DFT results

| compound | space group | case | functional | paramagnet's gap by DMFT [eV] | mass enhancement by DMFT | electronic heat capacity coefficient γ by DMFT, per formula unit [mJ/(mol K²)] | paramagnet's largest lasting local moment along one axis by DMFT [μB] | largest instantaneous local moment along one axis by DMFT [μB] |
|---|---|---|---|---|---|---|---|---|
| Fe6 Li1 P4 | P-6m2 | double counting: fixed, kelvin: 600 | PBEsol+DMFT at 600 K with a fixed double counting, paramagnetic | 0.0 | 2.10 | 64.5 | 1.00 | 1.95 |
| V3N2 | Pmn21 | double counting: fixed, bands: r2scan, kelvin: 600 | r²SCAN+DMFT at 600 K with a fixed double counting, paramagnetic | 0.0 | 1.31 | 10.6 | 0.21 | 1.78 |